Simulation summary

| compound | symmetry | theory | result |
|---|---|---|---|
| Hf2Fe3Si | P6_3/mmc | DFT-r2SCAN | energy above the convex hull 0.0 meV per atom; atomization energy per atom 5.71 eV/atom; DOS at E_F 0.35 per eV per atom; bare electronic specific heat coefficient γ 4.92 mJ/(mol K²); mass density 10.8 g/cm^3; formation energy with SOC -0.487 eV/atom |
| CoNi2 | C2/m | DFT-r2SCAN | energy above the convex hull 15 meV per atom; atomization energy per atom 4.68 eV/atom; DOS at E_F 0.82 per eV per atom; bare electronic specific heat coefficient γ 5.82 mJ/(mol K²); mass density 9.24 g/cm^3 |
| Pd5Cu2Ag5 | C2/m | DFT-r2SCAN | energy above the convex hull 43 meV per atom; atomization energy per atom 3.60 eV/atom; DOS at E_F 0.32 per eV per atom; bare electronic specific heat coefficient γ 9.1 mJ/(mol K²); mass density 10.82 g/cm^3 |
| Zr4RuIr3 | I4/mmm | DFT-r2SCAN | energy above the convex hull 82 meV per atom; atomization energy per atom 7.13 eV/atom; DOS at E_F 0.59 per eV per atom; bare electronic specific heat coefficient γ 11.12 mJ/(mol K²); mass density 12.15 g/cm^3; formation energy with SOC -0.822 eV/atom |